| crystal | symmetry | case | functional | result |
|---|---|---|---|---|
| Cu6Al5 | Cmmm | - | r²SCAN | plasma energy ħω_p 6.25 eV; v_F,rms 10.3 ×10⁵ m/s; electrical resistivity times electron MFP 13.5 ×10⁻¹⁶ Ω m²; minimum plasma energy ħω_p 5.89 eV; maximum plasma energy ħω_p 6.88 eV; figure of merit ρλ along the optimal transport axis 10.9 ×10⁻¹⁶ Ω m² |
| VFe₅Al₂ | I4/mmm | - | r²SCAN | average interband dielectric loss factor ε″ over the 800–2500 nm band 36 |
| ScPoBr | Pmmn | free-standing 2D crystal, 1 ML | r2SCAN+D3(BJ) | cleavage energy E_cl 0.2 J m-2 |
| CsAsOF4 | P21/c | - | r2SCAN shifted to the HSE06 gap | E_onset (direct absorption, α = 1/μm) 6.60 eV; computed E_onset − E_g 0.18 eV; E_onset (direct absorption, α = 10/μm) 7.36 eV; optical absorption coefficient for vertical transitions at a wavelength of 589 nm 0.00 per μm; ideal solar cell efficiency for a 0.5 μm thick absorber with direct absorption only 0.0 % |
| Na₁.₅Li₁.₅InF₆ garnet | - | - | r²SCAN | convex hull distance ΔE_hull 0.0 meV atom⁻¹; cohesive energy 4.17 eV per atom; ρ 3.64 g/cm^3 |
| RaReN₃ | C2/c | - | r²SCAN | nearest-neighbour bond length d(Re–N) 1.73 angstrom; nearest-neighbour bond length d(Ra–N) 2.78 angstrom |
| Lu2Ta3ReRu8OsSn5 | P1 | - | r²SCAN | bulk modulus 219 GPa |
| Ce3Cu4As4O2 | I4/mmm | - | r²SCAN | formation energy -1.5 eV per atom |